Calculated properties

| compound | space group | functional | remark | result |
|---|---|---|---|---|
| orthorhombic C10H10N2 | Fdd2, orthorhombic | hybrid DFT (HSE06) | - | theoretical band gap 3.98 eV |
| triclinic AsTeS2 | P1, triclinic | r2SCAN+rVV10 | - | theoretical least direct gap with spin-orbit coupling 1.16 eV |
| rhombohedral Sr2PtNiO6 | R-3, rhombohedral | PBEsol+DMFT | - | theoretical band gap 0.00 eV |
| DyAgTe2 | P-421m | r2SCAN and r2SCAN+rVV10 | signs depend on the cell's orientation | Pockels coefficient (r41) 1.17 pm/V; Pockels coefficient (r63) 0.31 pm/V |